Simulation summary

Q: What does LDA give for IrCu3Ag2 intermetallic (space group P-3m1)?
A: The cell volume V is 79.61 Å³ and the number of formula units Z is 1.

Task: estimate the PBE result for Ca(OH)2 (space group P-3m1).
Answer: unit-cell volume (5 atoms) 56.90 Å³

Q: What does LDA give for TiGaSi (space group Cmcm)?
A: The cell volume V (12 atoms) is 172.2 Å³.

Q: What does MACE-MPA-0 (machine-learned potential) give for Be2Ge (space group Fm-3m)?
A: The conventional cell volume is 152.4 Å³ and the number of formula units Z is 4.

Task: estimate the SevenNet-l3i5 (machine-learned potential) result for hexagonal lanthanum sesquioxide (space group P-3m1).
Answer: volume of the unit cell (Z = 1) 83.03 Å³ and volume per atom 16.61 Å³

Task: estimate the WC result for ZrCoBi intermetallic (space group F-43m).
Answer: conventional cell volume 232.1 Å³ and number of formula units Z 4

Task: estimate the rev-vdW-DF2 result for carbon bisulfide (CS2) (space group Pa-3).
Answer: unit-cell volume (Z = 4) 311.9 Å³ and volume per atom 25.99 Å³

Task: estimate the PBE result for B5N2P2As (space group Cm).
Answer: cell volume V 192.5 Å³ and number of atoms in the cell 20